Calculations on the (1 0 1) facet of Zr2NbPd [P4/mmm, #123] (top layer Nb, then Zr) with DFT-r2SCAN yield a work function Φ of 3.6 eV.
Calculations on the (101) surface of TiBi2 [Fddd] with DFT-r2SCAN yield a work function Φ of 4.2 eV.
Calculations on the (1 0 1) facet of Ca4YS5 [I4/mmm, #139] (top layer a half-occupied layer of Ca, then S, Ca, S, Ca, S and Ca) with DFT-r2SCAN yield a work function Φ of 2.8 eV.
With DFT-r2SCAN, we obtain for the (1 0 1) facet of LaNi2Sn2 [I4/mmm, #139] (top layer a half-occupied layer of La, then Ni) a work function Φ of 3.3 eV.
Calculations on the (1 0 1) facet of Li2Mg2Ag5 [P-1, #2] with DFT-r2SCAN yield a work function Φ of 3.5 eV.
Calculations on the (10-11) surface of MgMn3Ru3As4 [P-6m2] (ending in Ru over 3 As) with DFT-r2SCAN yield a work function Φ of 4.7 eV.
With DFT-r2SCAN, we obtain for the (01-12) facet of Zr2NiAl3 [R-3m, #166] (top layer Zr, then 2 Al) a work function Φ of 3.2 eV.
With r2SCAN+D3(BJ)-ATM, we obtain for the (110) surface of CaMgLa2 [P4/mmm] (5.7 Å film) a work function Φ of 3.1 eV.